First-principles data

Crystal  Space group  Case  Method  Remark  Result
AlIrCl6  #5  -  r2SCAN+rVV10  -  Vzz at the Al nucleus 0.34 ×10²¹ V/m²; EFG asymmetry (Al) 0.00; unsigned quadrupole coupling constant (QCC) of Al 1.19 MHz; maximum aluminum nuclear quadrupole resonance (NQR) frequency 0.358 MHz
D019 Fe3Ge  #194  at 300 K  r2SCAN meta-GGA  -  cubic anharmonic force as a percentage of the harmonic force at classical thermal displacements 18; Γ_4ph as a percentage of Γ_total for heat-carrying phonons 8; coherences' conductivity κC as a percentage of total lattice thermal conductivity 8
Sr5Ag2N  Fmmm  -  r2SCAN+rVV10  -  σ_abs/V for a small spherical nanoparticle in water at λ = 400–700 nm 36 μm²/μm³; σ_abs/V for a small spherical nanoparticle in water at λ = 700–1350 nm 14 μm²/μm³
Ba2YFeO6  Fm-3m  at 300 K  r2SCAN+U  -  cubic anharmonic force as a percentage of the harmonic force at classical thermal displacements 16; Γ_4ph as a percentage of Γ_total for heat-carrying phonons 9; coherences' conductivity κC as a percentage of total lattice thermal conductivity 4
Cs2LiScI6  #164  -  r2SCAN+rVV10 shifted to the HSE06 gap  -  static index of refraction (electronic only) 1.99; electronic dielectric constant 3.98; index of refraction at 589 nm 2.08; birefringence in the long-wavelength limit 0.006; optical birefringence at 589 nm 0.011; reciprocal dispersive power 14
LiGaSi  F-43m  -  HSEsol  -  calculated minimum vertical gap between the valence and conduction bands 1.77 eV; D_calc 3.52 g/cm3; energy above the lowest-energy combination of other phases 21 meV/atom
KY(TeO3)2  #62  -  r2SCAN meta-GGA  -  Te–O nearest-neighbor distance 1.86 Å; Y–O nearest-neighbor distance 2.25 Å; K–O nearest-neighbor distance 2.81 Å
LiVSi2O6 pyroxene  -  neutral vacant O site (Va(O)), O-rich  r2SCAN+U  -  defect formation enthalpy ΔHf 6.02 eV
Mo2PtS6  #164  on the lattice of Zr2PtS6  PBEsol+DMFT  -  max. long-lived d moment (PM state) 0.974 μB; largest instantaneous d-shell magnetic moment 2.068 μB; quasiparticle mass enhancement factor m*/mb 1.898
Rb2GaPuCl6  P21/c  -  r2SCAN+U  -  Bader partial charge averaged over Rb sites 0.88 e; Bader partial charge averaged over Ga sites 0.77 e; Bader partial charge averaged over Pu sites 2.05 e; Bader partial charge averaged over Cl sites -0.76 e
Cd2Sn2Sb3As  #5  -  r2SCAN+rVV10  -  Cd 4d PDOS per atom integrated over occupied states 10; cadmium 4d band centre (filled states only, Fermi level at zero) -8.86 eV; Sn 5s PDOS per atom integrated over occupied states 1.4; tin 5s band centre (filled states only, Fermi level at zero) -8.07 eV; Sn 5p PDOS per atom integrated over occupied states 2.3; Sb 5s PDOS per atom integrated over occupied states 1.7
lanthanum copper oxysulfide  #129  -  r2SCAN meta-GGA  without LO-TO splitting  maximum zone-center phonon frequency (no LO-TO splitting) 469 cm⁻¹